| compound | space group | method | E_f [eV per atom] |
|---|---|---|---|
| Ba2AuSb | R-3m, rhombohedral | hybrid DFT (HSE06) | -1.04 |
| Cs3PO3S | P2_1/m, monoclinic | DFT (r2SCAN) | -2.11 |
| Y2MnRh4P3 | P-4m2, tetragonal | DFT (r2SCAN) | -1.12 |
| C12H12N2O2S | P-1, triclinic | r2SCAN+rVV10 | -0.19 |